{"formula": "Li₄BaP₂", "sg": "R3̄m", "xc": "DFT (PBEsol)", "unit cell volume (hexagonal axes, Z = 3) [Å³]": 390.9}
{"formula": "In5AlP5As", "sg": "P3m1", "xc": "DFT (PBEsol)", "unit cell volume (12 atoms) [Å³]": 299.4}
{"formula": "La₃Ag₂Ga₄", "sg": "C2/m", "xc": "r2SCAN meta-GGA", "unit cell volume (18 atoms) [Å³]": 427.9, "volume per atom [Å³]": 23.77}
{"formula": "TaSnSe₄", "sg": "P3̄m1", "xc": "PBE+D3(BJ)", "unit cell volume [Å³]": 272.3, "number of atoms in the cell": 12}